DFT results

Zr6SnBi2 (P-62m, no. 189) | HSE06 | conventional cell volume (9 atoms) 210.6 Å³
Ruddlesden-Popper barium orthoplumbate (I4/mmm, no. 139) | r²SCAN | conventional cell volume 248.6 Å³ | number of formula units Z 2